Calculated properties

formula  space group  case  functional  remark  result
cubic perovskite CsYbF3  Pm-3m  electrons  r²SCAN + SOC  The undoped crystal's own electrons and holes change the coefficient by 10 μV/K or more up to 10²⁰ per cm³ at 300 K, up to 10²⁰ at 600 K and up to 10²¹ at 900 K, and the second set's often at heavier doping and lower temperature too. Those values hang on the gap, and on giving electrons and holes the same relaxation time. r2SCAN can close a real gap. HSE06 gives these bands a gap of 1.18 eV  Seebeck coefficient at 600 K and a carrier concentration of 1e+18 cm⁻³ -35 μV K⁻¹; Seebeck coefficient at 600 K and a carrier concentration of 1e+19 cm⁻³ -35 μV K⁻¹; Seebeck coefficient at 600 K and a carrier concentration of 1e+20 cm⁻³ -35 μV K⁻¹; Seebeck coefficient at 600 K and a carrier concentration of 1e+21 cm⁻³ -28 μV K⁻¹
monoclinic Sn3Se2S2  C2/m  positive charge carriers (holes)  HSE06 + SOC  -  Seebeck coefficient at 600 K and a carrier concentration of 1e+18 cm⁻³ 608 μV K⁻¹; Seebeck coefficient at 600 K and a carrier concentration of 1e+19 cm⁻³ 411 μV K⁻¹; Seebeck coefficient at 600 K and a carrier concentration of 1e+20 cm⁻³ 216 μV K⁻¹; Seebeck coefficient at 600 K and a carrier concentration of 1e+21 cm⁻³ 64 μV K⁻¹
rhombohedral Cd2TeS  R3m  positive charge carriers (holes)  HSE06 + SOC  -  Seebeck coefficient at 600 K and a carrier concentration of 1e+18 cm⁻³ 501 μV K⁻¹; Seebeck coefficient at 600 K and a carrier concentration of 1e+19 cm⁻³ 311 μV K⁻¹; Seebeck coefficient at 600 K and a carrier concentration of 1e+20 cm⁻³ 136 μV K⁻¹; Seebeck coefficient at 600 K and a carrier concentration of 1e+21 cm⁻³ 38 μV K⁻¹
CaZn7O8  P3m1  electrons  r²SCAN + SOC  -  Seebeck coefficient at 600 K and a carrier concentration of 1e+18 cm⁻³ -398 μV K⁻¹; Seebeck coefficient at 600 K and a carrier concentration of 1e+19 cm⁻³ -209 μV K⁻¹; Seebeck coefficient at 600 K and a carrier concentration of 1e+20 cm⁻³ -70 μV K⁻¹
MgBe2S3  Cc  electrons  r²SCAN + SOC  -  Seebeck coefficient at 600 K and a carrier concentration of 1e+18 cm⁻³ -479 μV K⁻¹; Seebeck coefficient at 600 K and a carrier concentration of 1e+19 cm⁻³ -285 μV K⁻¹; Seebeck coefficient at 600 K and a carrier concentration of 1e+20 cm⁻³ -132 μV K⁻¹
rhombohedral BiInSe3  R3m  positive charge carriers (holes)  r²SCAN + SOC  The undoped crystal's own electrons and holes change the coefficient by 10 μV/K or more up to 10¹⁸ per cm³ at 600 K and up to 10¹⁹ at 900 K, and the second set's often at heavier doping and lower temperature too. Those values hang on the gap, and on giving electrons and holes the same relaxation time. r2SCAN usually makes a gap too narrow. HSE06 gives these bands a gap of 0.64 eV  Seebeck coefficient at 600 K and a carrier concentration of 1e+18 cm⁻³ 474 μV K⁻¹; Seebeck coefficient at 600 K and a carrier concentration of 1e+19 cm⁻³ 315 μV K⁻¹; Seebeck coefficient at 600 K and a carrier concentration of 1e+20 cm⁻³ 160 μV K⁻¹; Seebeck coefficient at 600 K and a carrier concentration of 1e+21 cm⁻³ 89 μV K⁻¹
BaCuSF  P4/nmm  electrons  r²SCAN + SOC  -  Seebeck coefficient at 600 K and a carrier concentration of 1e+18 cm⁻³ -515 μV K⁻¹; Seebeck coefficient at 600 K and a carrier concentration of 1e+19 cm⁻³ -318 μV K⁻¹; Seebeck coefficient at 600 K and a carrier concentration of 1e+20 cm⁻³ -138 μV K⁻¹
orthorhombic MgOs3B4  Cmcm  positive charge carriers (holes)  r²SCAN + SOC  The undoped crystal's own electrons and holes change the coefficient by 10 μV/K or more up to 10²¹ per cm³ at 300 K, up to 10²¹ at 600 K and up to 10²¹ at 900 K, and the second set's often at heavier doping and lower temperature too. Those values, of which some even have their sign reversed, hang on the overlap, and on giving electrons and holes the same relaxation time. r2SCAN can close a real gap. HSE06 gives these bands no gap  Seebeck coefficient at 600 K and a carrier concentration of 1e+18 cm⁻³ 0 μV K⁻¹; Seebeck coefficient at 600 K and a carrier concentration of 1e+19 cm⁻³ 0 μV K⁻¹
rhombohedral ScIr3Si7  R-3c  conduction electrons  HSE06 + SOC  -  Seebeck coefficient at 600 K and a carrier concentration of 1e+18 cm⁻³ -36 μV K⁻¹; Seebeck coefficient at 600 K and a carrier concentration of 1e+19 cm⁻³ -50 μV K⁻¹; Seebeck coefficient at 600 K and a carrier concentration of 1e+20 cm⁻³ -128 μV K⁻¹; Seebeck coefficient at 600 K and a carrier concentration of 1e+21 cm⁻³ -79 μV K⁻¹
Ba5Bi2O2  P4/mmm  holes  HSE06 + SOC  -  Seebeck coefficient at 600 K and a carrier concentration of 1e+18 cm⁻³ 93 μV K⁻¹; Seebeck coefficient at 600 K and a carrier concentration of 1e+19 cm⁻³ 189 μV K⁻¹; Seebeck coefficient at 600 K and a carrier concentration of 1e+20 cm⁻³ 94 μV K⁻¹
VFe4AlSi2  R-3m  holes  r²SCAN + SOC  The undoped crystal's own electrons and holes change the coefficient by 10 μV/K or more up to 10¹⁸ per cm³ at 600 K and up to 10¹⁹ at 900 K, and the second set's often at heavier doping and lower temperature too. Those values hang on the gap, and on giving electrons and holes the same relaxation time  Seebeck coefficient at 600 K and a carrier concentration of 1e+18 cm⁻³ 512 μV K⁻¹; Seebeck coefficient at 600 K and a carrier concentration of 1e+19 cm⁻³ 442 μV K⁻¹; Seebeck coefficient at 600 K and a carrier concentration of 1e+20 cm⁻³ 254 μV K⁻¹; Seebeck coefficient at 600 K and a carrier concentration of 1e+21 cm⁻³ 108 μV K⁻¹
monoclinic Cu2HgSnSe2S2  C2  conduction electrons  r²SCAN + SOC  The undoped crystal's own electrons and holes change the coefficient by 10 μV/K or more up to 10¹⁸ per cm³ at 300 K, up to 10¹⁹ at 600 K and up to 10¹⁹ at 900 K, and the second set's often at heavier doping and lower temperature too. Those values hang on the gap, and on giving electrons and holes the same relaxation time. r2SCAN can close a real gap. HSE06 gives these bands a gap of 0.49 eV  Seebeck coefficient at 600 K and a carrier concentration of 1e+18 cm⁻³ -44 μV K⁻¹; Seebeck coefficient at 600 K and a carrier concentration of 1e+19 cm⁻³ -73 μV K⁻¹; Seebeck coefficient at 600 K and a carrier concentration of 1e+20 cm⁻³ -85 μV K⁻¹
BaWO4  Cmcm  holes  HSE06 + SOC  -  Seebeck coefficient at 600 K and a carrier concentration of 1e+18 cm⁻³ 839 μV K⁻¹; Seebeck coefficient at 600 K and a carrier concentration of 1e+19 cm⁻³ 641 μV K⁻¹; Seebeck coefficient at 600 K and a carrier concentration of 1e+20 cm⁻³ 443 μV K⁻¹; Seebeck coefficient at 600 K and a carrier concentration of 1e+21 cm⁻³ 249 μV K⁻¹
stibioclaudetite (SbAsO3)  P21/c  positive charge carriers (holes)  r²SCAN + SOC  -  Seebeck coefficient at 600 K and a carrier concentration of 1e+18 cm⁻³ 780 μV K⁻¹; Seebeck coefficient at 600 K and a carrier concentration of 1e+19 cm⁻³ 582 μV K⁻¹; Seebeck coefficient at 600 K and a carrier concentration of 1e+20 cm⁻³ 383 μV K⁻¹; Seebeck coefficient at 600 K and a carrier concentration of 1e+21 cm⁻³ 187 μV K⁻¹
monoclinic Li4Ca2MgSi2N6  C2/m  conduction electrons  HSE06 + SOC  -  Seebeck coefficient at 600 K and a carrier concentration of 1e+18 cm⁻³ -611 μV K⁻¹; Seebeck coefficient at 600 K and a carrier concentration of 1e+19 cm⁻³ -414 μV K⁻¹; Seebeck coefficient at 600 K and a carrier concentration of 1e+20 cm⁻³ -227 μV K⁻¹; Seebeck coefficient at 600 K and a carrier concentration of 1e+21 cm⁻³ -107 μV K⁻¹
trigonal Nd2O2(CN2)  P-3m1  conduction electrons  r²SCAN + SOC  -  Seebeck coefficient at 600 K and a carrier concentration of 1e+18 cm⁻³ -703 μV K⁻¹; Seebeck coefficient at 600 K and a carrier concentration of 1e+19 cm⁻³ -504 μV K⁻¹; Seebeck coefficient at 600 K and a carrier concentration of 1e+20 cm⁻³ -308 μV K⁻¹; Seebeck coefficient at 600 K and a carrier concentration of 1e+21 cm⁻³ -124 μV K⁻¹